According to GGA-PBEsol, KIrTe2 (P-3m1) has a shear modulus (Hill average) of 28.39 GPa, a Young's modulus (Hill average) of 71.52 GPa, an elastic constant C11 of 114.0 GPa, an elastic constant C12 of 37.87 GPa and an elastic constant C13 of 27.49 GPa.
At the MACE-MPA-0 (machine-learned potential) level, CsAuMgTe2 (Cmme) shows a shear modulus (Hill average) of 6.85 GPa, a Young's modulus (Hill average) of 18.07 GPa, a Poisson's ratio (Hill average) of 0.318, a longitudinal speed of sound in a polycrystal of 2.186 km/s, a transverse speed of sound in a polycrystal of 1.129 km/s and an elastic Debye temperature of 112.3 K.
According to SevenNet-l3i5 (machine-learned potential), NbRuPtAl (I-4m2) has a shear modulus (Hill average) of 41.97 GPa, a Young's modulus (Hill average) of 118.0 GPa, an elastic constant C11 of 240.4 GPa, an elastic constant C12 of 182.8 GPa, an elastic constant C13 of 190.4 GPa and an elastic constant C33 of 285.0 GPa.
At the GGA-PBEsol level, Ba2La2CoTe2O12 (R-3) shows a shear modulus (Hill average) of 43.90 GPa, a Young's modulus (Hill average) of 115.8 GPa, an elastic constant C11 of 183.2 GPa, an elastic constant C12 of 104.8 GPa, an elastic constant C13 of 62.03 GPa and an elastic constant C33 of 151.6 GPa.
According to SevenNet-l3i5 (machine-learned potential), CoNi3GeSi3 (R3) has a shear modulus (Hill average) of 41.18 GPa, a Young's modulus (Hill average) of 114.1 GPa, an elastic constant C11 of 227.6 GPa, an elastic constant C12 of 135.6 GPa, an elastic constant C13 of 136.6 GPa and an elastic constant C33 of 222.0 GPa.
At the PET-MAD-S 1.6 (machine-learned potential) level, Ag2ZnIn (R3m) shows a shear modulus (Hill average) of 15.83 GPa, a Young's modulus (Hill average) of 43.70 GPa, an elastic constant C11 of 100.8 GPa, an elastic constant C12 of 60.61 GPa, an elastic constant C13 of 44.89 GPa and an elastic constant C33 of 66.35 GPa.
According to PET-MAD-S 1.6 (machine-learned potential), Y2AgF8 (C2/m) has a shear modulus (Hill average) of 26.79 GPa, a Young's modulus (Hill average) of 69.48 GPa, a Poisson's ratio (Hill average) of 0.297, a longitudinal speed of sound in a polycrystal of 4.516 km/s, a transverse speed of sound in a polycrystal of 2.428 km/s and an elastic Debye temperature of 330.7 K.
At the PET-OMat-S (machine-learned potential) level, Ga2B6N5P3 (P3m1) shows a shear modulus (Hill average) of 104.3 GPa, a Young's modulus (Hill average) of 265.4 GPa, an elastic constant C11 of 318.5 GPa, an elastic constant C12 of 138.3 GPa, an elastic constant C13 of 77.78 GPa and an elastic constant C33 of 545.2 GPa.